Simulation summary

K<sub>2</sub>SnBr<sub>4</sub> (space group C2/m, monoclinic)
functional: HISS
calculated E<sub>gap</sub>: 3.38 eV

Sn(100) deposited on Sn-terminated CaSnO<sub>3</sub>(010)
functional: r2SCAN+rVV10
remark: this method failed a lab check: a work of adhesion's change between two substrates
W<sub>sep</sub>: 1.06 J/m2
work of adhesion W<sub>ad</sub> (at most 2γ_metal): 1.06 J/m2
contact angle (CA): 39 °